{"formula": "half-Heusler TaIrGe", "xc": "r2SCAN meta-GGA", "remark": "signs depend on the cell's orientation", "e14 component of the piezoelectric stress tensor [C/m²]": 0.01}
{"formula": "PON", "sg": "I212121", "xc": "r2SCAN meta-GGA", "remark": "signs depend on the cell's orientation", "e14 component of the piezoelectric stress tensor [C/m²]": -0.08, "e25 component of the piezoelectric stress tensor [C/m²]": -0.15, "e36 component of the piezoelectric stress tensor [C/m²]": -0.42}
{"formula": "ZrRhBi", "sg": "F-43m", "xc": "r2SCAN meta-GGA", "remark": "signs depend on the cell's orientation", "e14 component of the piezoelectric stress tensor [C/m²]": -0.58}
{"formula": "ZnCrSF5", "sg": "P1", "xc": "r2SCAN+U and HSE06", "remark": "signs depend on the cell's orientation", "e21 component of the piezoelectric stress tensor [C/m²]": 0.03, "e22 component of the piezoelectric stress tensor [C/m²]": -0.01, "e23 component of the piezoelectric stress tensor [C/m²]": -0.12, "e24 component of the piezoelectric stress tensor [C/m²]": 0.03, "e25 component of the piezoelectric stress tensor [C/m²]": -0.07, "e26 component of the piezoelectric stress tensor [C/m²]": -0.06}
{"formula": "SrTeSe2", "sg": "Pm", "xc": "r2SCAN+rVV10 and r2SCAN", "remark": "signs depend on the cell's orientation", "e31 component of the piezoelectric stress tensor [C/m²]": 0.41, "e32 component of the piezoelectric stress tensor [C/m²]": 1.15, "e33 component of the piezoelectric stress tensor [C/m²]": 0.56, "e35 component of the piezoelectric stress tensor [C/m²]": -0.58}
{"formula": "VOF", "sg": "P21", "xc": "r2SCAN+U and HSE06", "remark": "signs depend on the cell's orientation", "e34 component of the piezoelectric stress tensor [C/m²]": -0.80, "e36 component of the piezoelectric stress tensor [C/m²]": -0.10}
{"formula": "YAl3N4", "sg": "Cm", "xc": "r2SCAN meta-GGA", "remark": "signs depend on the cell's orientation", "e31 component of the piezoelectric stress tensor [C/m²]": -0.84, "e32 component of the piezoelectric stress tensor [C/m²]": 0.34, "e33 component of the piezoelectric stress tensor [C/m²]": -0.16, "e35 component of the piezoelectric stress tensor [C/m²]": -0.05}
{"formula": "ordered ZnSnAs0.5P1.5", "sg": "C2", "xc": "r2SCAN meta-GGA", "remark": "signs depend on the cell's orientation", "e14 component of the piezoelectric stress tensor [C/m²]": 0.02, "e16 component of the piezoelectric stress tensor [C/m²]": -0.04, "e21 component of the piezoelectric stress tensor [C/m²]": -0.07, "e22 component of the piezoelectric stress tensor [C/m²]": -0.01, "e23 component of the piezoelectric stress tensor [C/m²]": 0.00, "e25 component of the piezoelectric stress tensor [C/m²]": 0.04}
{"formula": "Dy3CuSnS7", "sg": "P63", "xc": "r2SCAN meta-GGA", "remark": "signs depend on the cell's orientation", "e14 component of the piezoelectric stress tensor [C/m²]": 0.08, "e15 component of the piezoelectric stress tensor [C/m²]": 0.18, "e31 component of the piezoelectric stress tensor [C/m²]": 0.08, "e33 component of the piezoelectric stress tensor [C/m²]": -0.84}
{"formula": "BaAg2GeSeS3", "sg": "P1", "xc": "r2SCAN+rVV10 and r2SCAN", "remark": "signs depend on the cell's orientation", "e11 component of the piezoelectric stress tensor [C/m²]": -0.20, "e12 component of the piezoelectric stress tensor [C/m²]": 0.01, "e13 component of the piezoelectric stress tensor [C/m²]": -0.08, "e14 component of the piezoelectric stress tensor [C/m²]": -0.03, "e15 component of the piezoelectric stress tensor [C/m²]": 0.00, "e16 component of the piezoelectric stress tensor [C/m²]": 0.01}
{"formula": "AgZn3GaS5", "sg": "P1", "xc": "r2SCAN meta-GGA", "remark": "signs depend on the cell's orientation", "e31 component of the piezoelectric stress tensor [C/m²]": 0.01, "e32 component of the piezoelectric stress tensor [C/m²]": -0.01, "e33 component of the piezoelectric stress tensor [C/m²]": 0.00, "e34 component of the piezoelectric stress tensor [C/m²]": 0.00, "e35 component of the piezoelectric stress tensor [C/m²]": 0.12, "e36 component of the piezoelectric stress tensor [C/m²]": 0.00}
{"formula": "Ta2RuPtSn2", "sg": "I-42d", "xc": "r2SCAN meta-GGA", "remark": "signs depend on the cell's orientation", "e14 component of the piezoelectric stress tensor [C/m²]": 0.81, "e36 component of the piezoelectric stress tensor [C/m²]": 0.88}
{"formula": "Nb2Rh2GaSb", "sg": "I-42d", "xc": "r2SCAN meta-GGA", "remark": "signs depend on the cell's orientation", "e14 component of the piezoelectric stress tensor [C/m²]": 0.44, "e36 component of the piezoelectric stress tensor [C/m²]": 0.49}
{"formula": "Zn3BeTe4", "sg": "P-43m", "xc": "r2SCAN+rVV10 and r2SCAN", "remark": "signs depend on the cell's orientation", "e14 component of the piezoelectric stress tensor [C/m²]": -0.08}
{"formula": "CeHf3O8", "sg": "P1", "xc": "r2SCAN meta-GGA", "remark": "signs depend on the cell's orientation", "e31 component of the piezoelectric stress tensor [C/m²]": 0.15, "e32 component of the piezoelectric stress tensor [C/m²]": 0.43, "e33 component of the piezoelectric stress tensor [C/m²]": 0.95, "e34 component of the piezoelectric stress tensor [C/m²]": -0.08, "e35 component of the piezoelectric stress tensor [C/m²]": -0.03, "e36 component of the piezoelectric stress tensor [C/m²]": 0.46}
{"formula": "Cu2ZnHfS4", "sg": "I-42m", "xc": "r2SCAN meta-GGA", "remark": "signs depend on the cell's orientation", "e14 component of the piezoelectric stress tensor [C/m²]": 0.07, "e36 component of the piezoelectric stress tensor [C/m²]": 0.12}
{"formula": "ZnInGaTe3S", "sg": "P1", "xc": "r2SCAN+rVV10 and r2SCAN", "remark": "signs depend on the cell's orientation", "e21 component of the piezoelectric stress tensor [C/m²]": 0.00, "e22 component of the piezoelectric stress tensor [C/m²]": 0.05, "e23 component of the piezoelectric stress tensor [C/m²]": 0.02, "e24 component of the piezoelectric stress tensor [C/m²]": 0.09, "e25 component of the piezoelectric stress tensor [C/m²]": 0.12, "e26 component of the piezoelectric stress tensor [C/m²]": 0.00}
{"formula": "Sr3HfV2O9", "sg": "C2", "xc": "r2SCAN+U and HSE06", "remark": "signs depend on the cell's orientation", "e14 component of the piezoelectric stress tensor [C/m²]": 1.36, "e16 component of the piezoelectric stress tensor [C/m²]": 0.88, "e21 component of the piezoelectric stress tensor [C/m²]": 0.84, "e22 component of the piezoelectric stress tensor [C/m²]": 1.55, "e23 component of the piezoelectric stress tensor [C/m²]": 0.88, "e25 component of the piezoelectric stress tensor [C/m²]": 0.73}
{"formula": "čejkaite (Na4UO2(CO3)3)", "sg": "Cc", "xc": "r2SCAN meta-GGA", "remark": "signs depend on the cell's orientation", "e31 component of the piezoelectric stress tensor [C/m²]": -0.18, "e32 component of the piezoelectric stress tensor [C/m²]": 0.07, "e33 component of the piezoelectric stress tensor [C/m²]": -0.04, "e35 component of the piezoelectric stress tensor [C/m²]": -0.02}
{"formula": "Pb2TiO(SeO3)2ClF", "sg": "P21", "xc": "r2SCAN meta-GGA", "remark": "signs depend on the cell's orientation", "e14 component of the piezoelectric stress tensor [C/m²]": -0.26, "e16 component of the piezoelectric stress tensor [C/m²]": -0.13, "e21 component of the piezoelectric stress tensor [C/m²]": -0.30, "e22 component of the piezoelectric stress tensor [C/m²]": -1.74, "e23 component of the piezoelectric stress tensor [C/m²]": -0.78, "e25 component of the piezoelectric stress tensor [C/m²]": -0.31}
{"formula": "CrTiO3", "sg": "P1", "xc": "r2SCAN+U and HSE06", "remark": "signs depend on the cell's orientation", "e21 component of the piezoelectric stress tensor [C/m²]": -0.30, "e22 component of the piezoelectric stress tensor [C/m²]": -0.35, "e23 component of the piezoelectric stress tensor [C/m²]": 0.13, "e24 component of the piezoelectric stress tensor [C/m²]": 0.15, "e25 component of the piezoelectric stress tensor [C/m²]": -0.50, "e26 component of the piezoelectric stress tensor [C/m²]": -0.02}
{"formula": "ScZrMoO6", "sg": "P42nm", "xc": "r2SCAN+U and HSE06", "remark": "signs depend on the cell's orientation", "e15 component of the piezoelectric stress tensor [C/m²]": -0.05, "e31 component of the piezoelectric stress tensor [C/m²]": -0.12, "e33 component of the piezoelectric stress tensor [C/m²]": 0.22}